Simulation summary

## Ti5Ga2Si [I4/mcm]
r2SCAN results
unit-cell volume (32 atoms): 518.1 Å³

## VRh [P4/mmm]
PET-OMat-S (machine-learned potential) results
volume of the conventional unit cell (2 atoms): 27.40 Å³
volume per atom: 13.70 Å³

## K5RbOTe2 [I4mm]
r²SCAN+D3(BJ)-ATM results
unit cell volume (18 atoms): 601.8 Å³

## Ba3Cu2O5 [P-1]
r2SCAN results
unit-cell volume (Z = 1): 168.2 Å³

## TiSiN2O [Cc]
MACE-MPA-0+D3(BJ) (machine-learned potential) results
remark: doubtful: it relaxed to a cell whose proportions differ from the given one's by over 8%
cell volume V: 267.6 Å³
number of formula units Z: 4
volume per atom: 13.38 Å³

## Al2GeSiO7 [Cm]
rigid-ion Morse (force field) results
volume of the conventional unit cell (Z = 2): 226.4 Å³
volume per atom: 10.29 Å³

## Sr4S3Se [Pm-3m]
r2SCAN results
unit-cell volume: 227.4 Å³
number of formula units Z: 1
volume per atom: 28.43 Å³

## La3NbO7 [Cmcm]
r2SCAN results
cell volume V: 658.7 Å³
number of atoms in the cell: 44

## Al2BP3 [I-4m2]
PBEsol results
cell volume (Z = 2): 207.2 Å³
volume per atom: 17.26 Å³

## Ni3PdAl4 [R3]
MACE-MPA-0 (machine-learned potential) results
unit cell volume (hexagonal axes): 310.7 Å³
number of atoms in the cell: 24
volume per atom: 12.95 Å³

## Ti2W2Ru [I4/mmm]
r2SCAN results
volume of the conventional unit cell (10 atoms): 153.0 Å³
volume per atom: 15.30 Å³

## NiAs-type CrSb [P63/mmc]
MACE-MPA-0 (machine-learned potential) results
cell volume V: 84.92 Å³
number of atoms in the cell: 4

## Ba4Sr2Al9 [R-3m]
r2SCAN results
unit cell volume (hexagonal axes): 1287 Å³
number of formula units Z: 3
volume per atom: 28.60 Å³

## beta-MnO2 [P42/mnm]
PBEsol results
unit cell volume (6 atoms): 54.04 Å³

## rhombohedral NaNbO3 [R3c]
r²SCAN+rVV10 results
unit cell volume (hexagonal axes, Z = 6): 354.6 Å³
volume per atom: 11.82 Å³

## Zr3Se2 [I4/mmm]
r²SCAN+D3(BJ) results
cell volume: 214.5 Å³
number of atoms in the cell: 10